DFT results

formula	symmetry	method	electric field gradient Vzz at Nb [×10²¹ V/m²]	quadrupole asymmetry parameter for niobium	absolute value of the nuclear quadrupole coupling constant of niobium [MHz]	frequency of the uppermost Nb NQR line [MHz]	electric field gradient Vzz at V [×10²¹ V/m²]	quadrupole asymmetry parameter for vanadium
NbVRh₂	No. 123	r2SCAN meta-GGA	-1.46	0.17	11.3	1.87	0.72	0.30